Within r2SCAN+U, V$_{4}$O$_{9}$ (space group Pnma, #62) is found to have a bulk modulus B$_{0}$ of 117 GPa.
Within r²SCAN, the (110) surface of Mg2AuInS4 (space group Cm) (remark: perhaps lowered by a distortion) is found to have a surface energy per unit area of 0.43 J/m2.
Ba2RhTiO6 (space group Fm-3m) was studied in r²SCAN, where its bulk modulus B$_{0}$ equals 178 GPa.
La$_{2}$CoNi$_{5}$Cu$_{4}$ (space group Cmmm, #65) was studied in PET-OMat-S (machine-learned potential), where its transverse elastic wave velocity in the polycrystal equals 2.426 km s⁻¹ and its θ$_{D}$ from elastic constants equals 329.7 K.
barium zirconate (space group I4/mcm, #140) was studied in PBEsol, where its average high-frequency dielectric constant equals 4.943, its directionally averaged long-wavelength refractive index equals 2.223 and its birefringence (n$_{e}$ − n$_{o}$) equals 0.011. Experiment gives BaZrO3 (Pm-3m) an electronic permittivity of 4.
Within r²SCAN, CoSb2-type iridium pernitride is found to have a conduction-band Fröhlich electron–phonon coupling constant of 0.057, an electron polaron binding energy E$_{p}$ of 4.2 meV, an electron polaron effective mass of 1.6 mₑ, a Fröhlich electron-phonon coupling parameter for holes of 0.028, a h⁺ polaron binding energy of 2.1 meV and a polaron mass for holes of 0.44 mₑ.
Zr3Ni8Zn (space group R3m) was studied in r²SCAN, where its Im ε$_{inter}$ at ħω = 3 eV equals 16 and its Im ε$_{inter}$ at ħω = 5 eV equals 8.9.
Holes in Ge$_{2}$SeS (space group P2$_{1}$/m, #11) was studied in r2SCAN + SOC (remark: The undoped crystal's own electrons and holes change the coefficient by 10 μV/K or more up to 10¹⁸ per cm³ at 900 K, and the second set's often at heavier doping and lower temperature too. Those values hang on the gap, and on giving electrons and holes the same relaxation time. r2SCAN usually makes a gap too narrow. HSE06 gives these bands a gap of 1.52 eV), where its peak relaxation-time-normalized power factor at 300 K equals 12 ×10¹⁰ W/(m K² s), its peak relaxation-time-normalized power factor at 600 K equals 31 ×10¹⁰ W/(m K² s) and its peak relaxation-time-normalized power factor at 900 K equals 49 ×10¹⁰ W/(m K² s).